Computed values

| Crystal | Space group | Functional | VB1–VB2 splitting [eV] |
|---|---|---|---|
| LiHg2Br5 | P1 | r2SCAN+rVV10 | 0.11 |
| Tl2BaCeCl8 | Pmmm | r2SCAN+rVV10 | 0.28 |
| Rb5K3H8 | R-3m | r2SCAN+rVV10 | 0.00 |
| Bi2TeSCl2 | P3m1 | r2SCAN+rVV10 | 0.00 |
| Sr3ZnGe2O8 | P-3m1 | r²SCAN | 0.00 |
| Pb2(Se2)(SeH)2 | P1 | r2SCAN+rVV10 | 0.74 |
| C8H17NSSi | P-1 | r2SCAN+rVV10 | 0.03 |
| C6H18N16O6 | P-1 | r2SCAN+rVV10 | 0.19 |